Calculated properties

compound	space group	functional	result
CdK2Cl2Br2	I4/mmm	PET-OMat-S (machine-learned potential)	conventional cell volume 465.5 Å³; number of atoms in the cell 14
Pb2InYO7	Imma	r2SCAN+rVV10	conventional cell volume (44 atoms) 588.2 Å³
Al2Bi2BaO7	R32	PBEsol	conventional cell volume (hexagonal axes) 632.3 Å³; number of formula units Z 3
Ga2Se2S	Cm	HSE06	conventional cell volume (20 atoms) 537.5 Å³; volume per atom 26.87 Å³
PbRh2As	Pmc2_1	r2SCAN	conventional cell volume (Z = 2) 145.6 Å³
IrReAs4	P2_12_12	r2SCAN	conventional cell volume 208.2 Å³; number of atoms in the cell 12
cotunnite-type BaI2	-	PBE+D3	conventional cell volume (12 atoms) 494.3 Å³
ZnAuCsTe2	Cmme	LDA+U	conventional cell volume (Z = 4) 631.8 Å³
CuGeAsSe	R3m	r2SCAN	conventional cell volume (hexagonal axes) 260.9 Å³; number of atoms in the cell 12
MnCu4S5	I-4	PBEsol	conventional cell volume 338.5 Å³; number of formula units Z 2; volume per atom 16.93 Å³
Heusler InCo2Fe	Fm-3m	MACE-MPA-0 (machine-learned potential)	conventional cell volume 213.8 Å³; number of atoms in the cell 16
Cu4PdSr	P-6m2	PBEsol	conventional cell volume (Z = 1) 95.54 Å³
Sn2ZnV2	P3m1	r2SCAN	conventional cell volume (Z = 12) 1156 Å³
SnMgCs2	Cmcm	HSE06	conventional cell volume 774.7 Å³; number of formula units Z 4
Sc15Zr21B4C36	Cm	r2SCAN	conventional cell volume 1944 Å³; number of formula units Z 2; volume per atom 12.79 Å³
Sr2SbF	R-3m	r2SCAN	conventional cell volume (hexagonal axes, 12 atoms) 345.7 Å³